Task: estimate the DFT (r2SCAN) result for Ba2Zn4Ga3Ge (space group P-4m2).
Answer: electron occupation of the 4p subshell per gallium atom 3.1, gallium 4p band centre (filled states only, Fermi level at zero) -2.13 eV, electron occupation of the 4s subshell per germanium atom 1.7, germanium 4s band centre (filled states only, Fermi level at zero) -8.07 eV, electron occupation of the 4p subshell per germanium atom 3.5 and germanium 4p band centre (filled states only, Fermi level at zero) -2.58 eV

Q: What does DFT (r2SCAN) give for tetragonal Ca₂Ni₃ZnP₄ (space group P4̄m2, no. 115)?
A: The Ca 3d partial density of states at the Fermi level per eV per Ca atom is 0.12, the Ni 3d partial density of states at the Fermi level per eV per Ni atom is 0.47, the Zn 3d partial density of states at the Fermi level per eV per Zn atom is 0.015 and the P 3p partial density of states at the Fermi level per eV per P atom is 0.27.

Task: estimate the hybrid DFT (HSE06) result for a vacant N site in hexagonal Mg₃BN₃ (site 2c at 1/3 2/3 0.25) (remark: further charges may be stable).
Answer: transition level ε(2+/+) measured from the VBM 0.24 eV, transition level ε(2+/+) measured down from the CBM 2.30 eV, transition level ε(+/0) measured from the VBM 2.46 eV and donor ionization energy (+/0) 0.07 eV

Q: What does DFT (r2SCAN) give for tetragonal PtScTaO₆ (space group P4₂nm, no. 102)?
A: The max. thickness-shear k² is 1.0 %, the maximum e31,f of a clamped film is 0.61 C m⁻² and the largest energy harvesting figure of merit e31,f²/ε is 2.1 GPa.

Q: What does DFT (r2SCAN) give for Ac4O2S3F2 (space group P-3m1) (at 600 K)?
A: The 50% quantile of the κL-weighted phonon frequency distribution for a 100 nm grain size is 64 cm^-1 and the 90% quantile of the κL-weighted phonon frequency distribution for a 100 nm grain size is 129 cm^-1.

Q: What does DFT (r2SCAN) give for orthorhombic Sr₂InSn₅ (space group Immm, no. 71)?
A: The hyperbolic window width is 0.00 eV and the absorptive part ε2 of the interband dielectric function averaged from 800 to 2500 nm is 47.

Task: estimate the r2SCAN+rVV10 result for monoclinic C₁₈H₁₄N₂ (space group Pc, no. 7).
Answer: shortest H–N bond length 1.05 angstrom, shortest C–H bond length 1.08 angstrom, shortest C–N bond length 1.32 angstrom and shortest C–C bond length 1.37 angstrom

Q: What does DFT (LDA) give for hexagonal TiZn₃ (space group P6₃/mmc, no. 194)?
A: The density of states within about 0.2 eV of the Fermi energy is 0.510 states/eV per atom.